We ran r²SCAN on cubic perovskite LaAlO3 and found that its magnetization M is 0.00 Bohr magnetons per atom.
When high-BaSi2O5 is calculated with r2SCAN+SOC, the energy separation of the spin-split valence bands is 0.00 meV, the valence-band spin-splitting constant is 0.00 eV Å, the spin-splitting energy ΔE (CB) is 0.00 meV and the coefficient α of the linear-in-k spin splitting in the conduction band is 0.00 eV Å.
We ran PET-OMAD-S (machine-learned potential) on CoIrPt4Al8 (C2/m) (-0.8% (010) biaxial strain) and found that its mean atomic volume is 14.6 A^3/atom.
When C15 ZrFe2 is calculated with r2SCAN+rVV10, the magnetization M is 1.18 Bohr magnetons per atom. Experimentally, it has a saturation moment per atom of 1.07 μB (C15, 4.2 K).
We ran r²SCAN on Pb(N3)Cl (P21/m) and found that its Cl rms displacement from equilibrium along a, ⟨u_a²⟩^(1/2), at 298 K is 0.135 angstrom, its √⟨u_b²⟩ of Cl at 298 K is 0.127 angstrom and its u_rms of Cl along c at 298 K is 0.128 angstrom.
We ran r²SCAN on MgZrTi (Cmcm) and found that its elastic constant C11 is 91.5 GPa, its elastic constant C12 is 42.4 GPa, its elastic constant C13 is 81.2 GPa, its elastic constant C22 is 107 GPa, its elastic constant C23 is 42.6 GPa and its elastic constant C33 is 89.6 GPa.
We ran r²SCAN on MgTiNi2 (P4/mmm) and found that its Ti 3d partial density of states at the Fermi level per eV per Ti atom is 0.92 and its Ni 3d partial density of states at the Fermi level per eV per Ni atom is 0.57.
We ran optB88-vdW on GaGeTe (R-3m) and found that its calculated band gap is 0.00 eV.
We ran phonons at Γ and the response to a field (r2SCAN+rVV10) on KGeSb (R3m) (temperature: 300, bands: hse06, carriers: electrons, doping: 19) and found that its ε_static as supplied to AMSET is 11.6 and its effective polar-mode energy Epo is 17 meV.
We ran r2SCAN+U on NaCr3O8 (C2/m) and found that its mean atomic volume is 13.1 A^3/atom.
When Rb2MgPo2 (Ibam) is calculated with r²SCAN, the hole eff. mass (directional harmonic avg.) is 1.344 mₑ.
We ran r2SCAN with HSE06 band edges on S on Cd's site in Mg5CdS6 (C2/m) (in the growth that favours it most) (remark: further charges may be stable) and found that its formation energy at the VBM for charge state +2 is 0.35 eV, its formation energy at the VBM for charge state +1 is 1.03 eV, its formation energy at the VBM for charge state 0 is 2.27 eV and its formation energy at the VBM for charge state -2 is 4.95 eV.
When B-site Be in CaSn(BO3)2 (R-3) is calculated with r2SCAN with HSE06 band edges, the luminescence band width at 300 K for capture of an electron by the defect with charge 0 is 0.75 eV.
We ran r2SCAN+rVV10 on Ba2TeS (R-3m) and found that its shear modulus μ is 22.0 GPa, its Young's modulus (Y) is 55.4 GPa, its negative ratio of transverse to axial strain is 0.26, its theoretical density is 4.80 g cm⁻³, its bulk modulus −V(∂P/∂V) is 38.5 GPa and its universal anisotropic index is 1.1.
When holes in In2F3 (C2/m) is calculated with HSE06+SOC, the 900 K Seebeck coefficient when doped to 1e+18 carriers per cubic centimeter is 660 uV/K, the 900 K Seebeck coefficient when doped to 1e+19 carriers per cubic centimeter is 462 uV/K, the 900 K Seebeck coefficient when doped to 1e+20 carriers per cubic centimeter is 267 uV/K and the 900 K Seebeck coefficient when doped to 1e+21 carriers per cubic centimeter is 91 uV/K.
When KFe(SeO4)2 (C2/m) is calculated with r2SCAN+U, the K 3p orbital occupancy per atom is 6.0, the potassium 3p band centre (filled states only, valence band top at zero) is -10.48 eV, the Fe 3d orbital occupancy per atom is 5.6, the iron 3d band centre (filled states only, valence band top at zero) is -5.60 eV, the Se 4p orbital occupancy per atom is 1.4 and the selenium 4p band centre (filled states only, valence band top at zero) is -5.29 eV.
We ran HSE06+D3(BJ) on C4H6N4O3Se2 (P-1) (-2.4% biaxial strain in the (100) plane, other dimensions held) and found that its calculated band gap is 4.19 eV.
We ran r²SCAN on Y2GaSi (Amm2) and found that its shear modulus μ is 62 GPa and its Young's modulus (Y) is 149 GPa.
When RbTi2Br8 (P-1) is calculated with r2SCAN+U+rVV10, the mean atomic volume is 34.0 A^3/atom.
We ran HSE06 on PbSO4 (Pnma) and found that its calculated band gap is 5.81 eV.
We ran r2SCAN+U on NiPdF6 (R-3) (600 K) and found that its median mean free path of heat carriers is 16 nm, its median group velocity vg of the heat carriers is 3.2 km/s and its median heat-carrier lifetime is 5.0 ps.
When a S interstitial in Rb2AgNbS4 (Fddd) is calculated with r2SCAN+rVV10 with HSE06 band edges (remark: further charges may be stable), the ZPL (e⁻ capture at q = +1) is 2.77 eV, the dFC (electron capture, initial charge state +1) is 0.35 eV, the mean energy of the phonons coupled to electron capture by a center of charge +1 is 31 meV, the lower bound on the Huang–Rhys factor S for electron capture in charge state +1 is 11.0, the classical energy barrier to non-radiative electron capture by the defect in charge state +1 is 4.23 eV and the photoluminescence peak energy for radiative recombination of a conduction-band electron with the defect in charge state +1 is 2.42 eV.
When Rh4Sn3Ge (Pm) is calculated with r²SCAN, the ε2^inter(3 eV) is 11 and the ε2^inter(5 eV) is 11.
We ran DD-RSH-CAM on Ca-site Li in Ca2HfO4 (Pbam) and found that its (+/0) defect level above the top of the valence band is 1.67 eV, its (+/0) defect level below the bottom of the conduction band is 5.32 eV, its (0/−) defect level above the top of the valence band is 1.93 eV and its (0/−) defect level below the bottom of the conduction band is 5.07 eV.
When holes in VAs2 (C2/m) is calculated with HSE06+SOC, the 900 K Seebeck coefficient when doped to 1e+18 carriers per cubic centimeter is -29 uV/K, the 900 K Seebeck coefficient when doped to 1e+19 carriers per cubic centimeter is -28 uV/K, the 900 K Seebeck coefficient when doped to 1e+20 carriers per cubic centimeter is -18 uV/K and the 900 K Seebeck coefficient when doped to 1e+21 carriers per cubic centimeter is 68 uV/K.
When a S monovacancy in Bi3In5S12 (C2/m) (lattice site 4i, frac. coords [0.19, 0, 0.35]) is calculated with DD-RSH-CAM (remark: further charges may be stable), the (2+/0) defect level above the top of the valence band is 1.71 eV and the (2+/0) defect level below the bottom of the conduction band is 0.52 eV.
When RhPt3Zn (Cmcm) is calculated with r²SCAN, the elastic constant C11 is 320 GPa, the elastic constant C12 is 193 GPa, the elastic constant C13 is 222 GPa, the elastic constant C22 is 315 GPa, the elastic constant C23 is 193 GPa and the elastic constant C33 is 318 GPa.
When iron-57 Mössbauer spectra of Ti8FeCu3 (P4/mmm) is calculated with r²SCAN, the Fe isomer shift δ (vs. α-Fe) is -0.30 mm/s, the Fe quadrupole splitting is 0.14 mm/s, the zz component of the Fe electric-field-gradient tensor in its principal axis system is 0.86 ×10²¹ V/m² and the Fe-site field-gradient asymmetry parameter is 0.00.
We ran r²SCAN on ZnIr2S4 (Fd-3m) and found that its Fröhlich coupling constant α for electrons is 0.147, its conduction-band polaron binding energy is 3.3 meV, its electron-polaron mass m_pol is 0.43 mₑ, its Fröhlich coupling constant α for holes is 0.283, its polaron binding energy for holes is 6.5 meV and its hole polaron effective mass is 1.4 mₑ.
We ran r²SCAN on Rb2HfO3 (011) (Pnma) and found that its valence band maximum below the vacuum level is 3.27 eV.
When a neutral Ag monovacancy (site 2 of 2) in β-Ag2HgI4 (35-atom supercell, referenced to the pure elements) is calculated with PBEsol+D3(BJ) (remark: doubtful: it includes the strain energy of another functional's geometry), the energy of formation is 0.85 eV.
When KFeF4 (Cmcm) is calculated with r2SCAN+U and HSE06, the band center of the strongest IR absorption is 543 1/cm, the intensity of the strongest IR band is 386 km/mol, the total intensity of the IR-active modes is 1814 km/mol and the frequency of the highest polar LO mode is 635 1/cm.